{"formula": "lanthanum scandium fluoride LaScF₆", "sg": "Fm3̄m", "xc": "r²SCAN", "averaged La self-IFC [N/m]": 228, "averaged Sc self-IFC [N/m]": 319, "averaged F self-IFC [N/m]": 91}
{"formula": "lanthanum copper tungsten oxide LaCuW₂O₈", "sg": "P1̄", "xc": "r²SCAN", "averaged La self-IFC [N/m]": 158, "averaged Cu self-IFC [N/m]": 109, "averaged W self-IFC [N/m]": 785, "averaged O self-IFC [N/m]": 249}
{"formula": "NdPdBi", "sg": "F-43m", "xc": "r2SCAN+rVV10", "averaged Nd self-IFC [N/m]": 125, "averaged Pd self-IFC [N/m]": 79, "averaged Bi self-IFC [N/m]": 113}
{"formula": "manganese chromium oxide Mn₅CrO₈", "sg": "C2/m", "xc": "r2SCAN+U", "averaged Mn self-IFC [N/m]": 253, "averaged Cr self-IFC [N/m]": 344, "averaged O self-IFC [N/m]": 200}
{"formula": "hafnium tin oxide HfSnO₃", "sg": "R3̄", "xc": "r2SCAN+rVV10", "averaged Hf self-IFC [N/m]": 381, "averaged Sn self-IFC [N/m]": 162, "averaged O self-IFC [N/m]": 190}
{"formula": "KSi", "sg": "P-43n", "xc": "r²SCAN", "averaged K self-IFC [N/m]": 27, "averaged Si self-IFC [N/m]": 125}
{"formula": "Sr2Zr3O8", "sg": "C2/m", "xc": "r²SCAN", "averaged Sr self-IFC [N/m]": 122, "averaged Zr self-IFC [N/m]": 367, "averaged O self-IFC [N/m]": 182}
{"formula": "lanthanum manganese sulfide La₃MnS₆", "sg": "Cmc2₁", "xc": "r2SCAN+rVV10", "averaged La self-IFC [N/m]": 115, "averaged Mn self-IFC [N/m]": 153, "averaged S self-IFC [N/m]": 88}
{"formula": "magnesium cobalt sulfide MgCo₂S₄", "sg": "Fd3̄m", "xc": "r²SCAN", "averaged Mg self-IFC [N/m]": 125, "averaged Co self-IFC [N/m]": 253, "averaged S self-IFC [N/m]": 175}
{"formula": "BaSrCa₂Sb₂O", "sg": "I4mm", "xc": "r2SCAN+rVV10", "averaged Ba self-IFC [N/m]": 71, "averaged Sr self-IFC [N/m]": 62, "averaged Ca self-IFC [N/m]": 88, "averaged Sb self-IFC [N/m]": 80, "averaged O self-IFC [N/m]": 80}
{"formula": "Sr4PtTi3O12", "sg": "P4/m", "xc": "r²SCAN", "averaged Sr self-IFC [N/m]": 102, "averaged Pt self-IFC [N/m]": 677, "averaged Ti self-IFC [N/m]": 315, "averaged O self-IFC [N/m]": 191}
{"formula": "L12 Mn₃Sb", "xc": "r²SCAN", "averaged Mn self-IFC [N/m]": 81, "averaged Sb self-IFC [N/m]": 133}